Calculated properties

MgAlCrO4 (P4122)
functional: r2SCAN+U
highest magnetic moment on any atom: 2.45 μB
saturation magnetisation μ_0M_s: 0.00 T
energy advantage of parallel spin alignment over the best alternative arrangement: -16 meV per magnetic atom